## BaZnGa₃ in I4mm, no. 107
r²SCAN results
450 nm reflectance: 54 %
550 nm reflectance: 55 %
633 nm reflectance: 59 %
650 nm reflectance: 59 %

## SrGeN₂ in I4̄2d, no. 122
DD-PBE0 results
calculated energy gap: 4.22 eV

## HfSn₂PtS₈ in C2/m, no. 12, (100) plane strained biaxially by +1.5%
GGA-PBEsol results
lowest optical phonon frequency at Γ (imaginary shown as negative): -63.81 cm-1

## Nd₃SbO₇ in Cmcm, no. 63
r²SCAN results
bulk elastic modulus: 142 GPa